Compound & Space group & System & Theory & Calculated direct gap E$_{g}$,dir [eV] \\
\hline
Rb$_{2}$AuInBr$_{4}$ & P2/m, #10 & - & LDA & 2.465 \\
Ga$_{3}$Al$_{2}$AsSb$_{4}$ & Imm2, #44 & under uniaxial strain of +0.75% in the [010] direction & evGW0@r2SCAN & 1.158 \\